| formula | space group | case | theory | remark | result |
|---|---|---|---|---|---|
| hafnium disulphide | P6_3/mmc | Al at the Hf position | DD-RSH-CAM | - | (−/+) CTL above the VBM 0.61 eV; (−/+) CTL below the CBM 1.61 eV |
| Sr2TiO9P2 | Cc | N at the O position, site 4a at 0.38 0.13 0.29 | DFT-HSE06 | - | (2+/3+) CTL above the VBM 0.20 eV; (2+/3+) CTL below the CBM 4.34 eV |
| Ga7Se10 | R32 | P at the Se position, site 18f at 0.03 0.47 0.39 | DFT-HSE06 | further charges may be stable | (−/+) CTL above the VBM 0.61 eV; (−/+) CTL below the CBM 1.95 eV |
| CdZn7Se8 | F-43m | Fe on Zn's site, site 24g at 0.0 0.25 0.25 | DFT-HSE06 | - | (0/+) CTL above the VBM 0.28 eV; (0/+) CTL below the CBM 1.94 eV |